First-principles data

compound, space group, theory, volume per atom [Å³ per atom]
Ga₈Cd₁₅PbAg₈S₃₂, P1, r2SCANh, 23.7